Calculated properties

PBE+D3(BJ) predicts that V3ReS6Se2 (P3m1) has a unit cell volume (Z = 1) of 203.2 Å³.

r2SCAN+rVV10 gives KH4Cl5 (I4_1/a) a cell volume of 934.0 Å³, a number of atoms in the cell of 40 and a volume per atom of 23.35 Å³.

PET-OMAD-S (machine-learned potential) predicts that Ga3B2Bi5 (I-4m2) has a unit-cell volume (Z = 2) of 536.5 Å³.

HSEsol predicts that ZrCo5 (F-43m) (remark: doubtful) has a cell volume of 305.2 Å³ and a number of formula units Z of 4.

DFT-r2SCAN predicts that CaMgIn2 (P4/mmm) has a volume of the unit cell of 100.7 Å³ and a number of atoms in the cell of 4.

DFT-r2SCAN predicts that Al4C2SeS (I-4) has a cell volume V (16 atoms) of 253.3 Å³.

r2SCAN+U predicts that Li13Cr5O18 (C2/c) has a unit cell volume of 1188 Å³ and a number of atoms in the cell of 144.

vdW-DF-cx predicts that Ti2SSe3 (P-3m1) has a unit cell volume (12 atoms) of 246.6 Å³.

DFT (LDA) gives LaOs2Ge2 (I4/mmm) a conventional cell volume of 180.4 Å³ and a number of atoms in the cell of 10.

DFT-PBEsol gives MgHg4SeTe4 (R3m) a unit cell volume (hexagonal axes, 30 atoms) of 989.9 Å³.

DFT-PBEsol predicts that Hf3Si3N8 (C2) has a unit cell volume (28 atoms) of 322.5 Å³ and a volume per atom of 11.52 Å³.

DFT-r2SCAN predicts that FrB3O5 (P212121) has a volume of the unit cell (36 atoms) of 504.0 Å³.